First-principles data

crystal & space group & case & functional & remark & result \\
\hline
hexagonal Be5Hf & P6/mmm, no. 191 & - & r2SCAN+SOC & The undoped crystal's own electrons and holes change the coefficient by 10 μV/K or more up to 10²¹ per cm³ at 300 K, up to 10²¹ at 600 K and up to 10²¹ at 900 K, and the second set's often at heavier doping and lower temperature too. Those values hang on the overlap, and on giving electrons and holes the same relaxation time. HSE06 gives these bands no gap & intrinsic carrier density at 300 K 2.1e+21 cm⁻³; intrinsic carrier density at 600 K 2.2e+21 cm⁻³; intrinsic carrier density at 900 K 2.3e+21 cm⁻³ \\
orthorhombic NaP3Th2 & Immm, no. 71 & - & r2SCAN+rVV10 shifted to the HSE06 gap & - & index of refraction along a at a wavelength of 589 nm 3.54; refractive index n_b at 589 nm 4.15; real part of the refractive index for E ∥ c at 589 nm 3.74 \\
film of TaSi2 on Si(111), with Se segregated at the interface & - & - & DFT (r2SCAN) & - & interface energy 1.58 J m⁻² \\
orthorhombic F3InSn & Cmc2_1, no. 36 & - & r2SCAN+rVV10 & - & electron effective mass parallel to the layers 0.57 m_0; electron effective mass for density of states calculations 1.1 m_0; conduction band effective density of states N_c at 300 K 2.8e+19 cm⁻³; ΔE to next CB 0.00 eV; hole effective mass 1.7 m_0; effective hole mass in the layer plane 1.1 m_0 \\
orthorhombic TiSi (titanium monosilicide) & Cmmm, no. 65 & ε_[001] = +1%, uniaxial & DFT (PBEsol) & - & mean atomic volume 14.1 A^3/atom \\
W2(HPO4)3(PO4) & P1 & - & r2SCAN+U & - & calculated VBM–CBM gap 1.45 eV \\
monoclinic ordered Ba2.5Sr0.5Pd2 & C2/m, no. 12 & - & DFT (r2SCAN) & - & formation energy per atom -0.46 eV/atom \\
cubic Cd4Ni & Im-3m, no. 229 & - & DFT (r2SCAN) & - & mean atomic volume 21.8 A^3/atom \\
monoclinic I4Tl2Zn & P2_1, no. 4 & - & DFT (r2SCAN) & signs depend on the cell's orientation & second-order non-linear optical coefficient d22 -9.77 pm/V; second-order non-linear optical coefficient d23 4.26 pm/V; second-order non-linear optical coefficient d16 2.07 pm/V; second-order non-linear optical coefficient d14 -0.28 pm/V \\
Pd4AgTe & P21/m & - & the RPA on formation and cohesion (on r2SCAN's orbitals) & - & RPA cohesive energy 3.42 eV/atom; RPA formation energy -0.209 eV/atom \\
Ca6Mg5Ga & Immm & - & DFT (r2SCAN) & - & real part of the dielectric constant at a wavelength of 633 nm -7.1; imaginary part of the dielectric constant at a wavelength of 633 nm 12 \\
monoclinic As2Na8Se & C2/m, no. 12 & - & r2SCAN+rVV10 & - & constant-volume specific heat capacity at 298 K 0.637 kJ/(kg K) \\
TiPdNiGa & F-43m & on the lattice of TiPdNiAl & hybrid DFT (HSE06) & without LO-TO splitting & maximum zone-center phonon frequency (no LO-TO splitting) 230 cm⁻¹ \\
cubic VN(100)/CrB-type NiB(010) interface & - & - & r2SCAN+rVV10 & - & ideal work of separation 2.57 J m⁻²; d_min (film–substrate) 1.93 angstrom; ΔΦ (VN relative to NiB) -1.40 eV \\
MgHg3Se4 & I-42m & - & HSE06+SOC & - & intrinsic Seebeck coefficient at 600 K with DOS scattering -550 uV/K; intrinsic Seebeck coefficient at 900 K with DOS scattering -354 uV/K \\
tetragonal CuGaSe4Sn & I-4, no. 82 & p-type transport & HSE06+SOC & - & peak τ-scaled power factor σS²/τ at 300 K 10 ×10¹⁰ W/(m K² s); peak τ-scaled power factor σS²/τ at 600 K 36 ×10¹⁰ W/(m K² s); peak τ-scaled power factor σS²/τ at 900 K 64 ×10¹⁰ W/(m K² s) \\
orthorhombic LiSH (lithium bisulfide) & Ama2, no. 40 & - & hybrid DFT (HSE06) & - & maximum zone-centre phonon frequency ω_max of the modelled cell 2702 cm⁻¹ \\
tetragonal As2CaRu2 & I4/mmm, no. 139 & electron transport & r2SCAN+SOC & The undoped crystal's own electrons and holes change the coefficient by 10 μV/K or more up to 10²¹ per cm³ at 300 K, up to 10²¹ at 600 K and up to 10²¹ at 900 K, and the second set's often at heavier doping and lower temperature too. Those values hang on the overlap, and on giving electrons and holes the same relaxation time. r2SCAN can close a real gap. HSE06 gives these bands no gap & peak τ-scaled power factor σS²/τ at 300 K 0.068 ×10¹⁰ W/(m K² s); peak τ-scaled power factor σS²/τ at 600 K 0.24 ×10¹⁰ W/(m K² s); peak τ-scaled power factor σS²/τ at 900 K 0.42 ×10¹⁰ W/(m K² s) \\
orthorhombic Ba2MnTe3 & Pnma, no. 62 & - & r2SCAN+rVV10 & not the ground state & calculated largest eigenvalue gap in the neighborhood of the Fermi level 1.358 eV; calculated energy of the lowest unoccupied state relative to the highest occupied state 1.358 eV \\
orthorhombic AlGaO3 & Pna2_1, no. 33 & - & DFT (r2SCAN) & signs depend on the cell's orientation & piezoelectric constant d15 -6.3 pC/N; piezoelectric constant d24 -2.9 pC/N; piezoelectric constant d31 -0.1 pC/N; piezoelectric constant d32 1.7 pC/N; piezoelectric constant d33 -2.5 pC/N \\
tetragonal ordered ScIn0.75Al0.25 & P4/mmm, no. 123 & - & DFT (r2SCAN) & - & 400–700 nm absorption cross section per volume of a sphere in water in the small-particle limit 15 μm²/μm³; 700–1350 nm absorption cross section per volume of a sphere in water in the small-particle limit 7.2 μm²/μm³ \\
ordered Hf0.5Zr0.5O2 & P-4m2, no. 115 & - & DFT (r2SCAN) & - & calculated minimum direct band gap 4.93 eV; calculated E_g (with SOC) 4.84 eV \\
trigonal InSe2Zr & P-3m1, no. 164 & - & r2SCAN+rVV10 & - & spectral position of the reflectivity minimum 670 nm; reflectance at the dip 30 % \\
monoclinic O5Pb2W & C2/m, no. 12 & electron transport & r2SCAN+SOC & - & thermopower at 900 K for a doping level of 1e+18 cm⁻³ -659 uV/K; thermopower at 900 K for a doping level of 1e+19 cm⁻³ -461 uV/K; thermopower at 900 K for a doping level of 1e+20 cm⁻³ -264 uV/K; thermopower at 900 K for a doping level of 1e+21 cm⁻³ -82 uV/K \\